{"formula": "Ga3ZnCu6(0 1 0)", "sg": "P2_1/m, no. 11", "case": "slab: large", "xc": "BEEF-vdW, on RPBE's structures", "remark": "relaxed again to a volume 8% larger than its try's", "O adsorption energy (BEEF-vdW) [eV]": 0.26, "S adsorption energy (BEEF-vdW) [eV]": -1.03, "E_ads(O) − E_ads(S) (BEEF-vdW) [eV]": 1.29}